{"formula": "Sm₃RuO₇", "sg": "Amm2", "case": "for T = 300 K", "xc": "r2SCAN meta-GGA", "phonon thermal conductivity (κph) [W/mK]": 2.5, "lattice thermal conductivity without isotope scattering [W/mK]": 2.5, "lattice thermal conductivity including grain-boundary scattering (100 nm grains) [W/mK]": 1.9, "lattice thermal diffusivity [mm²/s]": 1.0, "constant-volume heat capacity [MJ/(m³ K)]": 2.45, "anharmonic phonon linewidth as a percentage of phonon frequency (weighted by heat capacity)": 4.4}
{"formula": "Zn₂Si₂As₃P", "sg": "C2", "case": "for T = 600 K", "xc": "r2SCAN meta-GGA", "κph ∥ a [W/mK]": 9.0, "κ_lat (b axis) [W/mK]": 9.3, "c-axis lattice thermal conductivity [W/mK]": 9.5}
{"formula": "SrRu₃O₉", "sg": "P2₁/m", "case": "for T = 300 K", "xc": "r2SCAN meta-GGA", "phonon thermal conductivity (κph) [W/mK]": 6.8, "lattice thermal conductivity without isotope scattering [W/mK]": 6.9, "lattice thermal conductivity including grain-boundary scattering (100 nm grains) [W/mK]": 4.7, "lattice thermal diffusivity [mm²/s]": 2.6, "constant-volume heat capacity [MJ/(m³ K)]": 2.61, "anharmonic phonon linewidth as a percentage of phonon frequency (weighted by heat capacity)": 2.1}
{"formula": "TaNbO₅", "sg": "Cc", "case": "for T = 600 K", "xc": "r2SCAN meta-GGA", "phonon thermal conductivity (κph) [W/mK]": 1.9, "lattice thermal conductivity without isotope scattering [W/mK]": 1.9, "lattice thermal conductivity including grain-boundary scattering (100 nm grains) [W/mK]": 1.8, "lattice thermal diffusivity [mm²/s]": 0.65, "constant-volume heat capacity [MJ/(m³ K)]": 2.91, "anharmonic phonon linewidth as a percentage of phonon frequency (weighted by heat capacity)": 7.9}
{"formula": "Mn₂HfSe₆", "sg": "C2/m", "case": "for T = 300 K", "xc": "r2SCAN+rVV10", "phonon thermal conductivity (κph) [W/mK]": 6.8, "lattice thermal conductivity without isotope scattering [W/mK]": 6.9, "lattice thermal conductivity including grain-boundary scattering (100 nm grains) [W/mK]": 4.0, "lattice thermal diffusivity [mm²/s]": 3.9, "constant-volume heat capacity [MJ/(m³ K)]": 1.74, "anharmonic phonon linewidth as a percentage of phonon frequency (weighted by heat capacity)": 0.99}
{"formula": "In₂S₃", "sg": "R-3", "case": "for T = 300 K", "xc": "r2SCAN meta-GGA", "κph ∥ a [W/mK]": 2.3, "κ_lat (b axis) [W/mK]": 2.3, "c-axis lattice thermal conductivity [W/mK]": 1.8}
{"formula": "TiRuRhGa", "sg": "F-43m", "case": "at 600 K", "xc": "r2SCAN meta-GGA", "phonon thermal conductivity (κph) [W/mK]": 12, "lattice thermal conductivity without isotope scattering [W/mK]": 12, "lattice thermal conductivity including grain-boundary scattering (100 nm grains) [W/mK]": 9.4, "lattice thermal diffusivity [mm²/s]": 4.0, "constant-volume heat capacity [MJ/(m³ K)]": 2.93, "anharmonic phonon linewidth as a percentage of phonon frequency (weighted by heat capacity)": 0.69}
{"formula": "BaAg₂SnSe₄", "sg": "I222", "case": "for T = 300 K", "xc": "r2SCAN+rVV10", "phonon thermal conductivity (κph) [W/mK]": 0.53, "lattice thermal conductivity without isotope scattering [W/mK]": 0.53, "lattice thermal conductivity including grain-boundary scattering (100 nm grains) [W/mK]": 0.45, "lattice thermal diffusivity [mm²/s]": 0.37, "constant-volume heat capacity [MJ/(m³ K)]": 1.44, "anharmonic phonon linewidth as a percentage of phonon frequency (weighted by heat capacity)": 7.1, "experimental value": "thermal conductivity = 0.5 W/(m K) (298 K, lattice part)"}
{"formula": "BiCu₂O₂(PO₄)", "sg": "Pnma", "case": "for T = 600 K", "xc": "r2SCAN meta-GGA", "κph ∥ a [W/mK]": 0.82, "κ_lat (b axis) [W/mK]": 2.4, "c-axis lattice thermal conductivity [W/mK]": 1.2}
{"formula": "Fe(SeO4)F", "sg": "C2/c", "case": "at 600 K", "xc": "r2SCAN+U", "phonon thermal conductivity (κph) [W/mK]": 2.0, "lattice thermal conductivity without isotope scattering [W/mK]": 2.0, "lattice thermal conductivity including grain-boundary scattering (100 nm grains) [W/mK]": 1.8, "lattice thermal diffusivity [mm²/s]": 0.69, "constant-volume heat capacity [MJ/(m³ K)]": 2.93, "anharmonic phonon linewidth as a percentage of phonon frequency (weighted by heat capacity)": 6.6}
{"formula": "AlCrW₂O₈", "sg": "P2/c", "case": "for T = 300 K", "xc": "r2SCAN+U", "κph ∥ a [W/mK]": 11, "κ_lat (b axis) [W/mK]": 9.1, "c-axis lattice thermal conductivity [W/mK]": 9.8}
{"formula": "defect stannite ZnGa₂Se₄", "sg": "I-42m", "case": "for T = 300 K", "xc": "r2SCAN meta-GGA", "κph ∥ a [W/mK]": 9.9, "κ_lat (b axis) [W/mK]": 9.9, "c-axis lattice thermal conductivity [W/mK]": 8.4}
{"formula": "AgSe₂O₅", "sg": "C2/c", "case": "for T = 300 K", "xc": "r2SCAN+rVV10", "κph ∥ a [W/mK]": 1.8, "κ_lat (b axis) [W/mK]": 2.3, "c-axis lattice thermal conductivity [W/mK]": 2.3}
{"formula": "PdIr2F9", "sg": "P321", "case": "at 300 K", "xc": "r2SCAN meta-GGA", "κph ∥ a [W/mK]": 3.1, "κ_lat (b axis) [W/mK]": 3.1, "c-axis lattice thermal conductivity [W/mK]": 5.5}
{"formula": "ZnMn2GeO6", "sg": "R3", "case": "at 300 K", "xc": "r2SCAN+U", "κph ∥ a [W/mK]": 7.5, "κ_lat (b axis) [W/mK]": 7.5, "c-axis lattice thermal conductivity [W/mK]": 4.9}
{"formula": "MgVO3", "sg": "Cmcm", "case": "at 300 K", "xc": "r2SCAN+U", "κph ∥ a [W/mK]": 14, "κ_lat (b axis) [W/mK]": 9.8, "c-axis lattice thermal conductivity [W/mK]": 14}